{"formula": "Hg4TeSe3", "sg": "P-43m, cubic", "xc": "PET-OMat-S (machine-learned potential)", "formation energy [eV per atom]": -0.18}
{"formula": "Zn2HfO4", "sg": "Pbam, orthorhombic", "xc": "LAK", "remark": "doubtful: it includes the strain energy of another functional's geometry", "formation energy [eV per atom]": -2.63}
{"formula": "altaite (PbTe)", "experimental value": "formation enthalpy -70.7 kJ/mol, or -0.366 eV/atom (298 K)", "xc": "r²SCAN+rVV10", "formation energy [eV per atom]": -0.49}
{"formula": "BaAuNpTe3", "sg": "Cmcm, orthorhombic", "xc": "r²SCAN+rVV10", "formation energy [eV per atom]": -1.32}
{"formula": "WIrCoCu", "sg": "F-43m, cubic", "xc": "MACE-MPA-0 (machine-learned potential)", "formation energy [eV per atom]": 0.05}
{"formula": "Ba(IO3)2·H2O", "sg": "C2/c, monoclinic", "experimental value": "formation enthalpy -1296 kJ/mol for Ba(IO3)2(H2O) (monoclinic)", "xc": "DFT (LDA)", "formation energy [eV per atom]": -1.33}
{"formula": "Ba4In6O13", "sg": "Iba2, orthorhombic", "xc": "HSEsol", "formation energy [eV per atom]": -2.07}
{"formula": "La8Cu7O19", "sg": "C2/c, monoclinic", "xc": "DFT-r2SCAN", "formation energy [eV per atom]": -2.47}
{"formula": "PbHgSeTe", "sg": "P-6m2", "xc": "r²SCAN+rVV10", "formation energy [eV per atom]": -0.17}
{"formula": "Hf3TiP4", "sg": "P2/c", "xc": "BEEF-vdW", "remark": "doubtful: it includes the strain energy of another functional's geometry", "formation energy [eV per atom]": -1.17}
{"formula": "Au2InGe", "sg": "Pmmn", "xc": "DFT-r2SCAN", "formation energy [eV per atom]": -0.10}
{"formula": "La2MnPt3Si4", "sg": "P-4m2, tetragonal", "xc": "DFT-r2SCAN", "formation energy [eV per atom]": -1.08}
{"formula": "CeCuAsH", "sg": "P-3m1, trigonal", "xc": "DFT-r2SCAN", "formation energy [eV per atom]": -0.93}
{"formula": "C7H6P2", "sg": "P2_1, monoclinic", "xc": "r²SCAN+D3(BJ)", "formation energy [eV per atom]": 0.04}
{"formula": "MgTiN2", "sg": "R-3m, rhombohedral", "xc": "DFT-HSE06", "formation energy [eV per atom]": -1.45}
{"formula": "Fe3AlSi2", "sg": "P-3m1", "xc": "DFT-r2SCAN", "formation energy [eV per atom]": -0.28}